[r2SCAN with HSE06 band edges] Cd3BeS4 (cadmium beryllium sulfide) (I-42m, No. 121), Cd(S) center, in the growth that favours it most: formation energy (charge +2, Fermi level at VBM) = -1.29 eV, formation energy (charge +1, Fermi level at VBM) = 0.53 eV, formation energy (charge 0, Fermi level at VBM) = 2.66 eV, formation energy (charge -1, Fermi level at VBM) = 5.54 eV, formation energy (charge -2, Fermi level at VBM) = 9.01 eV
[r2SCAN with HSE06 band edges] monoclinic CsSm(CO3)2 (C2/c), magnesium at the samarium position, in the growth limit that most favours this defect (remark: further charges may be stable): formation energy (charge 0, Fermi level at VBM) = 1.26 eV, formation energy (charge -1, Fermi level at VBM) = 3.24 eV
[r2SCAN with HSE06 band edges] bismuth platinate pyrochlore, Bi(Pt) center, in equilibrium with the phases into which the crystal would decompose: formation energy (charge -1, Fermi level at VBM) = 2.14 eV
[r2SCAN+rVV10 with HSE06 band edges] BaMgTe2 (barium magnesium telluride) (Pnma, No. 62), Te(i) center, in the growth that favours it most (remark: further charges may be stable): formation energy (charge 0, Fermi level at VBM) = 1.15 eV, formation energy (charge -1, Fermi level at VBM) = 2.77 eV, formation energy (charge -2, Fermi level at VBM) = 4.47 eV